DFT results

With derived from AMSET without the carriers' screening of phonons (r2SCAN's bands fitted to HSE06's, with spin-orbit coupling), and from the phonons' Boltzmann equation (r2SCAN), we obtain for AcAs in Fm-3m (temperature: 900, bands: hse06, carriers: electrons, doping: 19) an n-type zT_max at 900 K with κ$_{lat}$ extrapolated from 300 K of 0.47. With derived from AMSET without the carriers' screening of phonons (r2SCAN's bands fitted to HSE06's, with spin-orbit coupling), and from the phonons' Boltzmann equation (r2SCAN), we obtain for chalcopyrite CuBSe$_2$ in I$\bar{4}$2d, #122 (temperature: 300) an n-type zT_max at 900 K with κ$_{lat}$ extrapolated from 300 K of 0.92. Calculations on ordered Mg$_{0.5}$Zn$_{0.5}$Se$_{0.5}$S$_{0.5}$ in P3m1, #156 with derived from AMSET without the carriers' screening of phonons (r2SCAN's bands fitted to HSE06's, with spin-orbit coupling), and from the phonons' Boltzmann equation (r2SCAN) yield an n-type zT_max at 900 K with κ$_{lat}$ extrapolated from 300 K of 0.073.